## HfPtGe (No. 62)
r2SCAN+D4 results
total magnetic moment per atom: 0.0 μ_B/atom

## SrMgMn(PO4)2 (P-1)
HSE06 hybrid DFT results
maximum absolute site-projected moment within Mn spheres: 4.15 Bohr magnetons

## Sc5CdZn4 (No. 123)
r2SCAN meta-GGA results
bare conduction-electron plasma energy Ep: 3.98 eV
smallest eigenvalue of the unscreened plasma frequency tensor: 3.56 eV
energy of the lowest plasmon mode: 13.09 eV
fraction of incident sunlight absorbed by an opaque specimen: 48 %
luminous transmittance of a 10 nm thick film: 29 %
hyperbolic spectral bandwidth Δ(ħω): 0.00 eV

## Ta3AlC2 (No. 194)
r2SCAN meta-GGA results
centroid of the phonon DOS: 339 cm-1
Debye temperature ΘD based on the mean phonon frequency ⟨ω⟩: 650 K
maximum phonon gap: 239 cm-1
E_ZPE: 63.0 meV per atom
heat capacity per unit mass at constant volume and 298 K: 0.196 J/g·K

## GaCrS3 (C2/c)
HSE06 hybrid DFT results
computed min. direct gap: 2.01 eV

## NiRuCuGe (No. 216)
r2SCAN meta-GGA results
L*: 76
a* value: 0.00
yellowness (b*): 5
C*: 5

## Sc2CoIr3Si4 (No. 115)
r2SCAN meta-GGA results
Sc 3d partial density of states at the Fermi level per eV per Sc atom: 0.91
Co 3d partial density of states at the Fermi level per eV per Co atom: 0.66
Ir 5d partial density of states at the Fermi level per eV per Ir atom: 0.42
Si 3p partial density of states at the Fermi level per eV per Si atom: 0.35

## K3ScCl6 (No. 148), under uniaxial strain of +2.4% in the [0001] direction, other dimensions fixed
HSE06+BSE results
lowest direct exciton binding energy: 2.378 eV
spectral position of the lowest-energy bright exciton: 3.906 eV
n(589 nm) with excitonic effects: 1.748